Computed values

β-LiAl in Fd-3m, +1.5% biaxial strain in the (110) plane; rev-vdW-DF2; D(E) averaged from about 0.2 eV below to about 0.2 eV above E_F 0.185 states/eV per atom; average electron speed at the Fermi level 5.548 10⁵ m/s; E(ε) − E(0) 2.544 meV atom⁻¹; average in-plane stress (σ_xx + σ_yy)/2 (tensile > 0) 1.683 GPa
stannite Cu2ZnSiTe4 in I-42m, V substituting for Si, 1 in 4; r2SCAN+rVV10 (remark: doubtful: the moment doesn't fit the electron count, so bands are partly filled on this k-mesh); total magnetization of the cell 1.755 Bohr magnetons; maximum local spin moment 2.008 Bohr magnetons
SrEuAg2Te2F2 in P4mm; r²SCAN; distance to the convex hull 7 meV atom⁻¹; cohesive energy of the solid 4.12 eV atom⁻¹; density 6.90 g/cm^3; formation energy per atom including spin-orbit coupling -2.115 eV atom⁻¹
MoO3 in Pc, p-type transport; r2SCAN + spin-orbit coupling; Seebeck coefficient at 300 K and a carrier concentration of 1e+18 cm⁻³ 715 μV K⁻¹; Seebeck coefficient at 300 K and a carrier concentration of 1e+19 cm⁻³ 518 μV K⁻¹; Seebeck coefficient at 300 K and a carrier concentration of 1e+20 cm⁻³ 329 μV K⁻¹; Seebeck coefficient at 300 K and a carrier concentration of 1e+21 cm⁻³ 173 μV K⁻¹
Bi2Se2BrCl in Pm; rVV10; mean atomic volume 31.4 Å³/atom
InSbS in Cm; HSE06 + spin-orbit coupling; undoped Seebeck coefficient at 600 K in the density-of-states scattering model -896 μV K⁻¹; undoped Seebeck coefficient at 900 K in the density-of-states scattering model -566 μV K⁻¹
Ga4NPAs2 in I-4; GGA-PBEsol; lowest q = 0 optical phonon frequency ν_opt (minus sign if imaginary) 89.60 1/cm; average lattice thermal conductivity at 300 K 26.11 W/mK; κ_L (⊥ c, 300 K) 26.92 W/mK; κ_ph ∥ c at 300 K 24.48 W/mK; κ_l,avg (300 K, no isotope scattering) 26.75 W/mK
InSn4Te5 in R-3m; r2SCAN+rVV10; shortest Sn–Te bond length 3.12 Å; shortest In–Te bond length 3.14 Å